We ran r2SCAN meta-GGA on InTaF6 (space group R-3m) and found that its hole mass (in the ab plane) is 1.6 m_e and its hole mass (along c) is 1.7 m_e.
We ran r2SCAN meta-GGA on Sc₂S₃ (scandium(III) sulfide) (space group No. 148) and found that its computed band gap is 1.8 eV. Measurements on Sc2S3 (Fddd) find a band gap of 2.78 eV.
When Y2RhSn (space group P21/m) is calculated with r2SCAN meta-GGA, the bulk modulus is 76 GPa.
We ran r2SCAN meta-GGA on Fr₂TlF₄ (space group No. 139) and found that its unscreened plasma energy of free electrons is 2.16 eV, its least unscreened plasma energy over polarisations is 0.32 eV, its lowest plasmon is 1.58 eV, its interband onset is 4.66 eV, its width of clear window above plasmon is 3.07 eV and its sunlight absorbed by an opaque piece is 73 %.
We ran r2SCAN meta-GGA on the (100) surface plane of AuCuSn₃ (space group No. 2) (7.7-Å-thick slab) and found that its computed band gap is 0.0 eV.
We ran GGA-PBEsol on BaZn₂Bi₂ (space group No. 164) and found that its volume is 30 Å³ per atom.
When CsInRuH₆ (space group No. 149) is calculated with SevenNet-0+D3(BJ) (machine-learned potential), the formation energy is -0.2 eV per atom.
We ran GGA-PBEsol on LiZrPtIn (space group No. 216) and found that its electron effective mass is 1.42 electron masses.
We ran r²SCAN+rVV10 on MnCr₂Se₆ (space group No. 12) and found that its field gradient Vzz (Mn) is 0.14 ×10²¹ V/m², its field gradient's asymmetry (Mn) is 0.49, its quadrupole coupling size (Mn) is 1.12 MHz, its highest NQR line (Mn) is 0.323 MHz, its field gradient Vzz (Cr) is -0.54 ×10²¹ V/m² and its field gradient's asymmetry (Cr) is 0.31.
When the (0001) surface plane of Sn₃Se₄ (space group No. 166) is calculated with r²SCAN+rVV10, the work function is 5.3 eV.
When CaNiSi2 (space group P63/mmc) is calculated with r2SCAN meta-GGA, the reflectance (450 nm) is 36 %, the reflectance (550 nm) is 40 %, the reflectance (633 nm) is 44 % and the reflectance (650 nm) is 44 %.
We ran GGA-PBEsol on Mg₃TiRh₄ (space group No. 123) (uniaxially strained by +3.6% along [001]) and found that its volume is 15 Å³ per atom.
We ran r2SCAN meta-GGA on the (001) surface plane of Ca₃Ga₄Ge₂ (space group No. 12) (terminated by Ga over Ca) and found that its tensile surface stress averaged over directions is 1.0 N/m.
We ran r2SCAN meta-GGA on Yb₂Au (space group No. 62) and found that its daylight through a 10 nm film is 28 %, its width of hyperbolic range is 0.00 eV and its mean interband ε2 from 800 to 2500 nm is 38.
We ran r²SCAN+rVV10 on BaSm₂S₄ (space group No. 62) and found that its rms displacement at 298 K (Ba, a) is 0.098 Å, its rms displacement at 298 K (Ba, b) is 0.088 Å, its rms displacement at 298 K (Ba, c) is 0.097 Å, its rms displacement at 298 K (Sm, a) is 0.095 Å, its rms displacement at 298 K (Sm, b) is 0.080 Å and its rms displacement at 298 K (Sm, c) is 0.089 Å.
When CaLaRu₂Si₄ (space group No. 6) is calculated with r2SCAN meta-GGA, the field gradient Vzz (Ca) is -0.27 ×10²¹ V/m², the field gradient's asymmetry (Ca) is 0.52, the quadrupole coupling size (Ca) is 0.270 MHz, the highest NQR line (Ca) is 0.056 MHz, the field gradient Vzz (La) is 1.42 ×10²¹ V/m² and the field gradient's asymmetry (La) is 0.65.
When ordered MoSe₀.₅S₁.₅ (space group No. 187) (at a temperature of 300 K) is calculated with r²SCAN+rVV10, the median speed (heat carriers along the best direction) is 3.0 km/s and the median lifetime (heat carriers along the best direction) is 34 ps.
When the (101) surface plane of Sc₃CuO (space group No. 127) (terminated by Sc over ScCuO) is calculated with r2SCAN meta-GGA, the tensile surface stress averaged over directions is 2.0 N/m.
We ran r²SCAN+U on NiPdUO₆ (space group No. 102) and found that its Curie Weiss temperature is -20 K.
We ran r2SCAN meta-GGA on the (100) surface plane of L21 ScAu₂In (terminated by half a plane of Au over ScIn) and found that its outer atoms move out from slab middle (Au) is -0.22 Å.
We ran r2SCAN meta-GGA on La₂YPd₄Ge₃ (space group No. 115) (remark: metallic, and in good metals electrons carry most of the heat) and found that its mean sound speed is 1.82 km/s, its Debye temperature is 197 K and its minimum lattice thermal conductivity is 0.53 W/(m K).
When Mg₂Y₃In (space group No. 164) is calculated with GGA-PBEsol, the volume is 26 Å³ per atom.
We ran HSE06 hybrid DFT on a Pd-on-Zr substitution (Pd_Zr) in t-zirconia and found that its transition level above valence band (-3/-4) is 4.33 eV and its transition level below conduction band (-3/-4) is 1.38 eV.
When LaPdCuAl₂ (space group No. 129) is calculated with r2SCAN meta-GGA, the electrons per atom (filled shells, Cu 3d) is 9.7, the band centre from the Fermi level (filled shells, Cu 3d) is -3.41 eV, the electrons per atom (filled shells, Al 3p) is 2.3 and the band centre from the Fermi level (filled shells, Al 3p) is -2.58 eV.